Simulation summary

PET-OMat-S (machine-learned potential) gives WGeSi (P4/mmm) a unit cell volume (Z = 2) of 87.14 Å³ and a volume per atom of 14.52 Å³.

r2SCAN+rVV10 predicts that Rb2SiSeS2 (C2/m) has a unit cell volume (24 atoms) of 733.0 Å³.